Calculated properties

r²SCAN predicts that NaMgGaO3 (C2/c) has a cell volume V of 278.3 Å³ and a number of formula units Z of 4.

SCAN+rVV10 gives Al6P2As3Sb (Pmm2) a unit-cell volume (12 atoms) of 274.0 Å³.

GGA-PBEsol predicts that V2NbN3 (P-3m1) has a unit-cell volume of 54.84 Å³, a number of formula units Z of 1 and a volume per atom of 9.140 Å³.

r²SCAN predicts that Y2Cu (Pnma) has a conventional cell volume (Z = 4) of 297.5 Å³.

GGA-PBE gives Ti2NbMoSi4 (Pmm2) a conventional cell volume of 120.7 Å³ and a number of formula units Z of 1.

r2SCAN+D3(BJ) gives HfSSe (P3m1) a unit cell volume of 213.9 Å³ and a number of formula units Z of 3.

GGA-PBEsol predicts that Sr2ZrPt3Sb4 (P-4m2) has a unit cell volume of 238.1 Å³, a number of atoms in the cell of 10 and a volume per atom of 23.81 Å³.

r²SCAN predicts that Ca3Cu7ZnAg (R-3m) has a cell volume V (hexagonal axes) of 1196 Å³, a number of atoms in the cell of 72 and a volume per atom of 16.61 Å³.

r²SCAN predicts that Cd3(BO3)2 (cadmium orthoborate) (Pnnm) has a unit cell volume (Z = 2) of 259.4 Å³.

r²SCAN gives LiCaAs (P-62m) a cell volume V of 187.7 Å³, a number of atoms in the cell of 9 and a volume per atom of 20.85 Å³.

GGA-PBE gives ZrTi3O8 (P-4m2) a unit cell volume of 148.7 Å³ and a number of atoms in the cell of 12.

MACE-MPA-0 (machine-learned potential) gives Sr2BiNbO6 (P4/mmm) a volume of the conventional unit cell (Z = 1) of 155.6 Å³.

r2SCAN+rVV10 predicts that La3CBi (Pm-3m) has a unit-cell volume of 140.6 Å³ and a number of atoms in the cell of 5.

BLYP+D3 gives Se2Te (C2) a unit cell volume (6 atoms) of 184.8 Å³.

HSEsol predicts that VMoPtNi (Pmmm) has a cell volume V of 51.92 Å³, a number of formula units Z of 1 and a volume per atom of 12.98 Å³.

optB86b-vdW gives tetragonal barium tungsten oxide a volume of the unit cell (Z = 4) of 401.3 Å³.